DFT results

## Mn2H2I7 (P1, no. 1)
r²SCAN+U+rVV10 results
spin polarization P of the electric current: 100 %

## UHfSe4 (C2/m)
r²SCAN+rVV10 results
spin polarization P of the electric current: 100 %

## LiMn3S4F2 (P-3m1, no. 164)
r²SCAN+rVV10 results
spin polarization P of the electric current: 100 %

## CsHg2Np3Cl12 (C2/m, no. 12)
r²SCAN+U results
spin polarization P of the electric current: 100 %

## CsCuAmS3 (Cmcm, no. 63)
r²SCAN+rVV10 results
spin polarization P of the electric current: 100 %

## AuNpI6 (C2/m, no. 12)
r²SCAN+rVV10 results
spin polarization P of the electric current: -31 %

## K3PbPu3Se8 (R-3m, no. 166)
r²SCAN+rVV10 results
spin polarization P of the electric current: 100 %